compound	symmetry	functional	result
zinc-blende BP	F-43m	LDA	conventional cell volume (Z = 4) 90.71 Å³
Cs5RbBi2	P-6m2	r2SCAN+rVV10	conventional cell volume 441.7 Å³; number of atoms in the cell 8
OsN2	Pnnm	SevenNet-l3i5 (machine-learned potential)	conventional cell volume (6 atoms) 55.51 Å³
OsSi<sub>4</sub>P<sub>4</sub>	P1, no. 1	vdW-DF2	conventional cell volume 164.9 Å³; number of formula units Z 1
Ba<sub>2</sub>CaNb<sub>3</sub>O<sub>9</sub>	P-3m1, no. 164	PBEsol	conventional cell volume 198.1 Å³; number of atoms in the cell 15
LiReO<sub>4</sub> (lithium perrhenate)	P6<sub>3</sub>mc, no. 186	r2SCAN	conventional cell volume (Z = 2) 300.2 Å³; volume per atom 25.02 Å³
SnGe<sub>2</sub>Si<sub>7</sub>C<sub>2</sub>	Cm, no. 8	PBEsol	conventional cell volume (24 atoms) 420.2 Å³; volume per atom 17.51 Å³
Ir6Ge2Si	P-6	HSE06	conventional cell volume 129.8 Å³; number of formula units Z 1